DFT results

| formula | symmetry | system | functional | cleavage energy E$_{cl}$ [J/m2] |
|---|---|---|---|---|
| CaI$_{2}$ | R-3m | nanosheet, 4 layers | r2SCAN+D3(BJ) | 0.2 |
| TaWReS$_{6}$ | Cm | nanosheet, 1 layer | r2SCAN+D3(BJ) | 0.4 |
| PtS$_{2}$ | P6$_{3}$mc | nanosheet, 2 layers | DFT-LDA | 0.2 |
| TiMoSeTe3 | C2/m | sheet, 2 layers | r2SCAN+rVV10 | 0.5 |